the 2D heterostructure GaS/SnSe$_2$ was studied in r2SCAN+rVV10 with HSE06 band edges (remark: this method failed a lab check: barrier for holes), where its VBO (bottom layer − the top layer) equals 0.324 eV.
Within GAM, C$_2$Cl$_{16}$Si$_6$ [P$\bar{1}$] (at 1.5 GPa) (remark: doubtful) is found to have an average electron effective mass of 1.20 m₀.
Within GGA-PBEsol, AlMoNiTi [F$\bar{4}$3m] is found to have a lowest optical phonon frequency at Γ (imaginary shown as negative) of 182.7 1/cm.
Within r²SCAN, AlInPd$_3$ [P2$_1$/m] is found to have a L* value of 79, an a* (CIELAB colour) of 1, a color parameter b* of 4 and a C* (CIELAB color) of 5.
Within r²SCAN, Nb2Te [C2/m] is found to have an occupation n_4d per Nb atom of 4.3, a niobium 4d band centre (filled states only, Fermi level at zero) of -2.18 eV, an occupation n_5s per Te atom of 1.7, a tellurium 5s band centre (filled states only, Fermi level at zero) of -12.71 eV, an occupation n_5p per Te atom of 4.1 and a tellurium 5p band centre (filled states only, Fermi level at zero) of -4.55 eV.
Bi$_{11}$CGdO$_{30}$S$_5$ [P1] was studied in HSE, where its calculated VBM–CBM gap equals 3.8 eV.
Within r2SCAN+rVV10, Ba$_5$Sb$_2$ [C2/c] is found to have a V$_{zz}$ at the Sb nucleus of 6.34 ×10²¹ V/m², a Sb quadrupolar asymmetry parameter η$_Q$ of 0.81, a Sb quadrupolar coupling constant C$_Q$ (absolute value) of 83.3 MHz and a highest NQR transition frequency for Sb of 22.7 MHz.
Within PET-OMat-S (machine-learned potential), LaYGa2Ge2 [P-3m1] (remark: doubtful: this method may have relaxed the cell to another structure than the given one; without LO-TO splitting) is found to have a highest Γ-point phonon frequency of 229 1/cm.